DFT results

r2SCAN+rVV10 with HSE06 band edges predicts that beryllium telluride (110) on a bismuth silicon oxide (110) substrate has a barrier height for holes going from the film to the substrate of 1.80 eV and a barrier height for electrons going from the substrate to the film of 0.818 eV.

r2SCAN+rVV10 with HSE06 band edges gives I4/mmm Bi2O2Se(103) on R-3m NaInSe2(10-14) a barrier height for holes going from the film to the substrate of 0.127 eV.

r2SCAN+rVV10 with HSE06 band edges predicts that PtGeSe (010) on a tetragonal lead titanate (210) substrate has a barrier height for holes going from the film to the substrate of 0.663 eV and a barrier height for electrons going from the substrate to the film of -1.30 eV.

r2SCAN+rVV10 with HSE06 band edges gives germanium (111) on a silicon (111) substrate a barrier height for holes going from the film to the substrate of 0.861 eV and a barrier height for electrons going from the substrate to the film of 0.416 eV. As measured, the interface of Ge with Si (amorphous) has a conduction band offset of 0.5 eV (Si's edge is the higher, film, a-Si/a-Ge, from optical gaps and measured zero valence offset). As measured, the interface of Si with Ge has a valence band offset of 0.2 eV (Ge's edge is the higher, (111) face, probably less accurate; Ge vacuum-deposited on cleaved Si(111) 2x1, UPS).